Calculated properties

Within r2SCAN, the (110) PtAgTeO₆ surface [C2/c, #15] (PtO (out of PtTeO₂) termination above a half-occupied layer of O, a half-occupied layer of O, TeO (out of PtTeO₂) and O) is found to have a calculated E_g,surf of 0.00 eV.
Within r2SCAN, the (101) surface of MgS2O7 [P-1] (ending in 2 O over SO2) is found to have a calculated E_g,surf of 6.14 eV.
Within r2SCAN+rVV10, the (001) surface of SrBr2 [Pnma] (ending in half a plane of Br over Sr, half a plane of Br and 2 Br) is found to have a calculated E_g,surf of 4.68 eV.
the (312̄) ZnMg₄O₅ surface [C2/m, #12] (ZnMg4O5 termination above ZnMg4O5) was studied in r2SCAN, where its calculated E_g,surf equals 3.67 eV.